Calculated properties

crystal  symmetry  system  theory  remark  result
apatite-type Sr10(PO4)6S  -  n-type conduction  HSE06+SOC  -  thermopower at 300 K for a doping level of 1e+18 cm⁻³ -468 uV/K; thermopower at 300 K for a doping level of 1e+19 cm⁻³ -274 uV/K; thermopower at 300 K for a doping level of 1e+20 cm⁻³ -110 uV/K; thermopower at 300 K for a doping level of 1e+21 cm⁻³ -27 uV/K
Ni2In-type CaF2  P63/mmc, no. 194  n-type conduction  HSE06+SOC  -  thermopower at 300 K for a doping level of 1e+18 cm⁻³ -431 uV/K; thermopower at 300 K for a doping level of 1e+19 cm⁻³ -238 uV/K; thermopower at 300 K for a doping level of 1e+20 cm⁻³ -84 uV/K
Sr(BF4)2  P-3m1, no. 164  p-type transport  r²SCAN+SOC  The holes are so heavy that they may hop rather than move in bands, which the calculation assumes  thermopower at 300 K for a doping level of 1e+18 cm⁻³ 808 uV/K; thermopower at 300 K for a doping level of 1e+19 cm⁻³ 610 uV/K; thermopower at 300 K for a doping level of 1e+20 cm⁻³ 412 uV/K; thermopower at 300 K for a doping level of 1e+21 cm⁻³ 224 uV/K
Zn3Al2S6  R3  holes  r²SCAN+SOC  -  thermopower at 300 K for a doping level of 1e+18 cm⁻³ 620 uV/K; thermopower at 300 K for a doping level of 1e+19 cm⁻³ 422 uV/K; thermopower at 300 K for a doping level of 1e+20 cm⁻³ 226 uV/K; thermopower at 300 K for a doping level of 1e+21 cm⁻³ 64 uV/K